First-principles data

ZnPt2Ca (space group R-3m) by r²SCAN -> bulk modulus B_0 133 GPa
TiHf2Mg (space group P4/mmm) by r²SCAN -> bulk modulus B_0 82 GPa
CaSrAgGa (space group F-43m) by GGA-PBEsol -> bulk modulus B_0 38 GPa
Pd3Pb (space group Pm-3m) by PET-OMAD-S (machine-learned potential) -> bulk modulus B_0 143 GPa
Sc6AgAl5 (space group Cmmm) by r²SCAN -> bulk modulus B_0 83 GPa
Ag4Ge2S2Te3Se (space group P1) by PET-OMat-S (machine-learned potential) -> bulk modulus B_0 40 GPa
GaScZnO4 (space group Imma) by r²SCAN -> bulk modulus B_0 176 GPa
ReMo2V (space group Immm) by r²SCAN -> bulk modulus B_0 284 GPa
MgLa4Si3O13 (space group P63) by r²SCAN -> bulk modulus B_0 126 GPa
PtHfSi (space group P-62m) by r²SCAN -> bulk modulus B_0 202 GPa
AlIn5N3As3 (space group P31m) by PET-OMAD-S (machine-learned potential) -> bulk modulus B_0 76 GPa
BaAgS2O8 (space group C2/m) by r²SCAN -> bulk modulus B_0 44 GPa